ScAuIn5 [P4/mmm], uniaxial strain ∥ [001]: -3%, transverse dimensions constant by DFT (r2SCAN) => density of states within about 0.2 eV of the Fermi energy 0.408 states/eV per atom, strain-induced change in total energy 7.158 meV per atom, uniaxial normal stress (compression negative) -3.534 GPa
CsMg2Cu2As3 [Pmmm] by DFT (PBEsol) => density of states within about 0.2 eV of the Fermi energy 0.444 states/eV per atom
Ga2Mg5Bi [I4/mmm], biaxially strained by -0.8% in the (001) plane by hybrid DFT (HSE06) => density of states within about 0.2 eV of the Fermi energy 0.395 states/eV per atom
1T-vanadium(IV) selenide [P-3m1], at a pressure of 1 GPa by AM05+SOC => density of states within about 0.2 eV of the Fermi energy 0.614 states/eV per atom, largest single-site spin moment (m_max) 0.666 μB, magnitude of the largest atomic orbital magnetic moment 0.007 μB
MgRhPdGa [F-43m] by r2SCAN+SOC => density of states within about 0.2 eV of the Fermi energy 0.419 states/eV per atom, ⟨vF⟩ 5.341 10⁵ m/s
Sr4PdCu3 [Pmm2] by DFT (PBEsol) => density of states within about 0.2 eV of the Fermi energy 0.493 states/eV per atom
VIr [Pmma] by DFT-LDA => density of states within about 0.2 eV of the Fermi energy 1.358 states/eV per atom, ⟨vF⟩ 2.866 10⁵ m/s
ScAl2Si2 [P-3m1] by LAK => density of states within about 0.2 eV of the Fermi energy 0.340 states/eV per atom
Sc3Zn2Sn [P4/mmm] by DFT (PBEsol) => density of states within about 0.2 eV of the Fermi energy 0.685 states/eV per atom, GH 40.38 GPa, modulus of elasticity (Hill average) 103.8 GPa, c11 109.8 GPa, c12 63.73 GPa, c13 66.39 GPa
TiWP [Pmmn] by rVV10 => density of states within about 0.2 eV of the Fermi energy 0.638 states/eV per atom
ordered Hf0.5Zr0.5ZnGa2 [I4/mmm] by rMS-RPBEl => density of states within about 0.2 eV of the Fermi energy 0.264 states/eV per atom
PtCu3Al [Imm2] by HISS => density of states within about 0.2 eV of the Fermi energy 0.237 states/eV per atom